Simulation summary

Compound & Space group & Method & Enthalpy of formation [eV per atom] \\
\hline
Rb$_2$NaUCl$_8$ & #10 & r2SCAN+U & -1.97 \\